r2SCAN run on Ba4Zr3O10 (I4/mmm) finished: unit cell volume (Z = 2) = 535.2 Å³
r2SCAN+D3(BJ) run on InAlPAs (#25) finished: unit cell volume = 95.36 Å³, number of atoms in the cell = 4
r2SCAN, at 300 K with vibrations run on hexagonal MgB₂ finished: unit cell volume (3 atoms) = 29.10 Å³
r2SCAN+U+rVV10 run on CoCl₃F₄ (#2) finished: unit cell volume = 290.4 Å³, number of formula units Z = 2
r2SCAN run on SrLaAgAu (Amm2) finished: unit cell volume (Z = 2) = 232.2 Å³
PBEsol run on HfZrNi₂Au₂Al₂ (#156) finished: unit cell volume = 128.7 Å³, number of formula units Z = 1, volume per atom = 16.09 Å³
r2SCAN run on Co₄Al₅Si (#12) finished: unit cell volume (20 atoms) = 260.0 Å³
PBEsol run on bcc Tl finished: unit cell volume = 57.12 Å³, number of atoms in the cell = 2
PET-OMat-S (machine-learned potential) run on Ag₂InAlS₂Se₂ (#5) finished: unit cell volume = 402.1 Å³, number of atoms in the cell = 16, volume per atom = 25.13 Å³
HSE06 run on ordered CdS₀.₂Se₀.₈ (#160) finished: unit cell volume (hexagonal axes) = 847.9 Å³, number of atoms in the cell = 30, volume per atom = 28.26 Å³
r2SCAN+rVV10 run on Cs2EuTa6Cl18 (R-3) finished: unit cell volume (hexagonal axes, Z = 3) = 2002 Å³
r2SCAN+rVV10 run on Sm2SiCl2 (P-3m1) finished: unit cell volume (5 atoms) = 136.5 Å³
r2SCAN run on Zr₂ReAl₃ (#194) finished: unit cell volume = 208.8 Å³, number of formula units Z = 2, volume per atom = 17.40 Å³
r2SCAN+rVV10 run on NiBi₂ (#62) finished: unit cell volume (Z = 4) = 280.2 Å³
r2SCAN run on Ta₃Zn₂N₂ (#194) finished: unit cell volume (14 atoms) = 183.4 Å³
PET-OMat-S (machine-learned potential) run on Ti₄Mo₃ (#12) finished: unit cell volume = 226.6 Å³, number of atoms in the cell = 14
B3LYP run on tetragonal BaMoO₄ finished: unit cell volume = 418.1 Å³, number of atoms in the cell = 24
r2SCAN run on elpasolite-type Rb₂NaAlF₆ finished: unit cell volume = 566.0 Å³, number of formula units Z = 4
SevenNet-0 (machine-learned potential) run on Hf2Ti3N4 (P-3m1) finished: unit cell volume (9 atoms) = 103.2 Å³
PBEsol run on ordered PbGe₀.₅Si₃.₅ (#44) finished: unit cell volume (20 atoms) = 470.9 Å³
PBE run on CaMgC₄ (#8) finished: unit cell volume = 171.8 Å³, number of formula units Z = 2, volume per atom = 14.32 Å³
r2SCAN run on Zr₃IrN (#63) finished: unit cell volume (20 atoms) = 338.8 Å³
r2SCAN+rVV10 run on LiTlBa₂Mg₄W₂O₈(PO₄)₄ (#146) finished: unit cell volume (hexagonal axes, 114 atoms) = 1424 Å³, volume per atom = 12.49 Å³
r2SCAN run on Mg₃Ag₆Ga₂ (#12) finished: unit cell volume = 397.5 Å³, number of atoms in the cell = 22
PBEsol run on Mo7WN8 (C2/m) finished: unit cell volume = 314.6 Å³, number of atoms in the cell = 32
r2SCAN run on Ta₃Si (#82) finished: unit cell volume = 538.0 Å³, number of formula units Z = 8
r2SCAN run on Sc₃NbN₄ (#65) finished: unit cell volume (Z = 2) = 177.0 Å³, volume per atom = 11.06 Å³
r2SCANh run on NdGeTaO₆ (#149) finished: unit cell volume = 115.4 Å³, number of formula units Z = 1, volume per atom = 12.82 Å³
r2SCAN+rVV10 run on Li₄CrSe₂Br₃ (#164) finished: unit cell volume = 191.1 Å³, number of atoms in the cell = 10
RPBE run on m-HfO₂ finished: unit cell volume = 145.2 Å³, number of formula units Z = 4
SG4 run on Nb₃In (#223) finished: unit cell volume = 145.7 Å³, number of atoms in the cell = 8, volume per atom = 18.22 Å³
r2SCAN run on K₂CaZnSTe₂ (#8) finished: unit cell volume = 469.6 Å³, number of atoms in the cell = 14, volume per atom = 33.54 Å³